Crystal; Symmetry; Theory; MLIP harmonic CV(298 K) [J/(mol K)]
LiWSbO6; P42nm; a learned potential, harmonic, at constant volume, on a structure that the potential relaxed and DFT didn't; 162.0